DFT results

| Crystal | Symmetry | Functional | Result |
|---|---|---|---|
| chalcopyrite zinc germanium arsenide | I-42d | HSE06 | conventional cell volume 363.7 Å³; number of formula units Z 4; volume per atom 22.73 Å³ |
| orthorhombic Cd3SeTe2 | Pmm2 | Stillinger-Weber (force field) | conventional cell volume (Z = 2) 381.3 Å³; volume per atom 31.78 Å³ |
| cubic InNiF3 | Pm-3m | HSE06 | conventional cell volume (5 atoms) 69.38 Å³ |
| orthorhombic YMg4Pd | Pmma | r²SCAN | conventional cell volume 268.8 Å³; number of atoms in the cell 12 |
| Pd4Pt2Au3Bi | I4/mmm | r2SCAN+rVV10 | conventional cell volume (Z = 4) 655.2 Å³ |
| cubic caesium cadmium chloride | - | GGA-PBE | conventional cell volume (5 atoms) 151.2 Å³ |
| ScNb2O6 | P42/mnm | r²SCAN | conventional cell volume (18 atoms) 214.0 Å³ |
| RuCu8 | I4/mmm | PET-OMat-S (machine-learned potential) | conventional cell volume (Z = 2) 218.6 Å³; volume per atom 12.14 Å³ |